DFT results

compound	space group	theory	result
cubic Ta2WRh	Fm-3m, cubic	LDA	unit cell volume 252.9 Å³; number of formula units Z 4
cubic cesium hexafluorostannate(IV)	Fm-3m, cubic	PBEsol	cell volume 765.1 Å³; number of formula units Z 4
Na4Au3	Cmmm	PBEsol	unit cell volume 281.4 Å³; number of formula units Z 2
hexagonal PaPt2Al	P63/mmc, hexagonal	r²SCAN	volume of the unit cell 151.3 Å³; number of atoms in the cell 8
Cs2LiInCl6	R-3m	PBE	cell volume V (hexagonal axes, Z = 6) 1814 Å³; volume per atom 30.23 Å³
rhombohedral Nb7Co6	R-3m, rhombohedral	PBE	unit-cell volume (hexagonal axes, 39 atoms) 557.5 Å³
Ti2CrCoRh2Al2	P-4m2	r²SCAN	unit cell volume 109.8 Å³; number of formula units Z 1
D03 Fe3Ga	Fm-3m, cubic	MACE-MPA-0 (machine-learned potential)	unit-cell volume (Z = 4) 196.9 Å³; volume per atom 12.31 Å³